## CuNi$_2$O$_4$ (C2/c, no. 15)
HSE06 results
net moment: 0.00 μB/formula unit

## chalcopyrite TlAgS$_2$
r²SCAN+rVV10 results
magnetic moment: 0.00 μB/formula unit